Simulation summary

compound, symmetry, theory, result
TlMgSiTe3, P-31m, r2SCAN+rVV10, orientation-averaged dn/dp 39.15 10⁻³ per GPa; maximum stress-optic coefficient 33.49 per TPa; maximum acousto-optic figure of merit M2 for longitudinal waves 75.2 10⁻¹⁵ s³/kg; maximum n⁷p²/(ρv) for Brillouin scattering 1941 10⁻⁹ m² s/kg
orthorhombic bromine(V) fluoride (BrF5), Cmc2_1, HSE, "calculated smallest direct band-gap energy Eg,dir 5.40 eV"